Crystal; Method; Remark; Result
Fm-3m BaF2(110) on F-43m GaSb(110); r²SCAN+rVV10; -; "work of separation 0.531 J/m²; shortest distance across 1.99 Å; interface dipole -2.72 eV"
cubic CrN (100)/tetragonal ScPO₄ (110) interface; r²SCAN+rVV10; -; "work of separation 0.88 J/m²; shortest distance across 2.12 Å; interface dipole -0.40 eV"
Fm-3m KF(100) on Pnma MoO3(100); r²SCAN+rVV10; -; "work of separation 0.164 J/m²; shortest distance across 2.83 Å; interface dipole -0.198 eV"
Pmmn Cu3Ge(001) on Pnma ZrPtGe(101); r²SCAN+rVV10; -; "work of separation 2.74 J/m²; shortest distance across 2.48 Å; contact potential 0.05 eV"
cubic Li₂S (110)/tetragonal BaSrTi₂O₆ (110) [perovskite (100)] interface, fit 2; r²SCAN+rVV10; -; "work of separation 1.16 J/m²; shortest distance across 2.08 Å; interface dipole 0.307 eV"
Fm-3m TiN(100) on Im-3m Ta(100); r²SCAN+rVV10; -; "work of separation 2.70 J/m²; shortest distance across 2.20 Å; contact potential -1.11 eV"
cubic BaZrO₃ (110)/cubic ZrOS (110) interface; r²SCAN+rVV10; -; "work of separation 1.75 J/m²; shortest distance across 2.00 Å; interface dipole -1.06 eV"
NiSi₂ (110) (fluorite structure)/Bi (0001) interface; r²SCAN+rVV10; -; "work of separation 0.80 J/m²; work of adhesion (at most twice the metal's surface energy) 0.62 J/m²; contact angle 0 degrees; spacing 2.58 Å"
Nb-terminated Nb₂AlC (0001) (211 MAX structure)/Cr (110) interface; r²SCAN+rVV10; -; "work of separation 4.58 J/m²; work of adhesion (at most twice the metal's surface energy) 4.58 J/m²; spacing 2.42 Å"
Pbca PdSe2(001) on C2/c SrAl4O7(100); r²SCAN+rVV10; -; "work of separation 0.385 J/m²; shortest distance across 2.96 Å; interface dipole 0.0892 eV"
SiO₂ (101) [P4₁2₁2]/rhombohedral Ga₂O₃ (0001) interface; r²SCAN+rVV10; -; "work of separation 2.16 J/m²; shortest distance across 1.62 Å; interface dipole 4.04 eV"
P63/mmc La(0001) on P63/mmc Sc2O2S(0001); r²SCAN+rVV10; this method failed a lab check: work of separation; work of separation 1.05 J/m²
hexagonal Cd (0001)/zinc-blende AlSb (111)B interface, fit 2; r²SCAN+rVV10; this method failed a lab check: work of separation; work of separation 0.899 J/m²
Fm-3m PrH2(110) on P63/mmc AgAlO2(10-10); r²SCAN+rVV10; this method failed a lab check: work of separation; work of separation 1.36 J/m²
hexagonal TiSe (101̄0)/hexagonal MoSe₂ (0001) interface; r²SCAN+rVV10; this method failed a lab check: work of separation; work of separation 0.28 J/m²
AlB2-type ThNi₂ (0001)/monoclinic V₂O₅ (001) interface; r²SCAN+rVV10; this method failed a lab check: work of separation; work of separation 5.40 J/m²
cubic Ta₃Al₂C (110)/fcc Ag (110) interface; r²SCAN+rVV10; -; "work of separation 2.87 J/m²; shortest distance across 2.44 Å; contact potential -0.0972 eV"
I4/mmm Ba4Sb2O(001) on R-3m RbSmSe2(0001); r²SCAN+rVV10; -; "work of separation 0.214 J/m²; shortest distance across 3.58 Å; interface dipole 0.824 eV"
cubic Si (111)/hexagonal Li₃P (0001) interface; r²SCAN+rVV10; -; "work of separation 1.11 J/m²; shortest distance across 2.26 Å; interface dipole 2.43 eV"
Ti₂N (101) (anti-rutile structure)/TiAl (101) interface; r²SCAN+rVV10; -; "work of separation 3.14 J/m²; work of adhesion (at most twice the metal's surface energy) 3.14 J/m²; contact angle 57.8 degrees; spacing 1.99 Å"
cubic BP (110)/cubic Si (111) interface, fit 4; r²SCAN+rVV10; -; "work of separation 2.30 J/m²; shortest distance across 2.06 Å; interface dipole 0.332 eV"
Pmmm KAuO2(010) on F-43m ZnTe(100); r²SCAN+rVV10; -; "work of separation 0.573 J/m²; shortest distance across 2.03 Å; interface dipole -2.96 eV"
eulytite-type Bi₄Ge₃O₁₂ (100)/monoclinic Zn₃Mo₂O₉ (001) interface; r²SCAN+rVV10; -; "work of separation 0.75 J/m²; shortest distance across 1.81 Å; interface dipole 0.71 eV"
Au(111) on AlF3(11−20) (rhombohedral trifluoride structure); r²SCAN+rVV10; this method failed a lab check: a work of adhesion's change between two substrates; "work of separation 0.25 J/m²; work of adhesion (at most twice the metal's surface energy) 0.25 J/m²; contact angle 142 degrees"